{"formula": "Ca₅Ni₉P₇", "sg": "#174", "xc": "PBE", "cell volume V (21 atoms) [Å³]": 325.3}
{"formula": "BaPdGa", "sg": "#198", "xc": "SevenNet-0 (machine-learned potential)", "cell volume V [Å³]": 332.0, "number of atoms in the cell": 12}
{"formula": "Ge₄SSe₂Te", "sg": "#25", "xc": "WC", "cell volume V (8 atoms) [Å³]": 186.3}
{"formula": "PdBi₂", "sg": "#205", "xc": "r2SCAN+rVV10", "cell volume V [Å³]": 305.6, "number of formula units Z": 4, "volume per atom [Å³]": 25.47}
{"formula": "La₂RhSn₄", "sg": "#38", "xc": "r2SCAN", "cell volume V (Z = 2) [Å³]": 379.3}
{"formula": "Ir₃Ga₂Ge₅", "sg": "#139", "xc": "r2SCAN", "cell volume V (40 atoms) [Å³]": 660.4}
{"formula": "Cs₃Ag₂ZnF₉", "sg": "#123", "xc": "r2SCAN", "cell volume V (Z = 1) [Å³]": 248.6}
{"formula": "FeCoP", "sg": "#216", "xc": "r2SCAN", "cell volume V (Z = 4) [Å³]": 151.4}
{"formula": "Li₃AgAl₄O₈", "sg": "#166", "xc": "AM05", "cell volume V (hexagonal axes, 48 atoms) [Å³]": 488.9}
{"formula": "In2Ga3AuSb6", "sg": "P3m1", "xc": "LDA", "cell volume V [Å³]": 356.5, "number of formula units Z": 1}
{"formula": "VO(SO4)", "sg": "P4", "xc": "r2SCAN+U", "cell volume V (14 atoms) [Å³]": 156.4, "volume per atom [Å³]": 11.17}
{"formula": "Y₄GeSb₂As", "sg": "#10", "xc": "r2SCAN+rVV10", "cell volume V [Å³]": 216.6, "number of formula units Z": 1}
{"formula": "Gd₄Ir₃Ge₈", "sg": "#25", "xc": "PBE+U", "cell volume V (15 atoms) [Å³]": 307.8, "volume per atom [Å³]": 20.52}
{"formula": "CsCl-type RhMg", "sg": "#221", "xc": "optB88-vdW", "cell volume V [Å³]": 30.64, "number of formula units Z": 1}
{"formula": "Li₆AsBi", "sg": "#187", "xc": "r2SCAN", "cell volume V (Z = 1) [Å³]": 146.9}
{"formula": "MnF₃", "sg": "#167", "xc": "r2SCAN", "cell volume V (hexagonal axes, 24 atoms) [Å³]": 324.7}
{"formula": "MgCr₃HfN₅", "sg": "#11", "xc": "r2SCAN", "cell volume V (Z = 2) [Å³]": 193.6}
{"formula": "CoAlRuCu", "sg": "#139", "xc": "r2SCAN", "cell volume V [Å³]": 200.3, "number of formula units Z": 4}
{"formula": "Cu₅AgSe", "sg": "#123", "xc": "HISS", "cell volume V (Z = 1) [Å³]": 103.6}
{"formula": "Mg₂Hg₂S₃Se", "sg": "#35", "xc": "r2SCAN", "cell volume V [Å³]": 403.9, "number of formula units Z": 2}
{"formula": "ScTeCl", "sg": "#59", "xc": "PBE", "cell volume V (6 atoms) [Å³]": 194.2, "volume per atom [Å³]": 32.37}
{"formula": "cotunnite-type ThS₂", "xc": "optB86b-vdW", "cell volume V (12 atoms) [Å³]": 266.4}
{"formula": "In₃TiSn₂O₆", "sg": "#12", "xc": "MACE-MPA-0 (machine-learned potential)", "cell volume V (24 atoms) [Å³]": 386.3}
{"formula": "Ge₃TiO₈", "sg": "#10", "xc": "CHGNet 0.3.0+D3(BJ) (machine-learned potential)", "cell volume V (12 atoms) [Å³]": 117.5}